First-principles data

formula, space group, system, theory, remark, result
CsBa2Ta3O10, P4/mmm, "Ta vacancy, site 1d at 0.5 0.5 0.5", r2SCAN with HSE06 band edges, -, unpaired electrons (charge -1) 0.00; unpaired electrons (charge -4) 1; unpaired electrons (charge -5) 0.00
CuZn2AlS4, I-42m, lithium atom occupying a zinc lattice site, r2SCAN with HSE06 band edges, further charges may be stable, unpaired electrons (charge 0) 1; unpaired electrons (charge -1) 0.00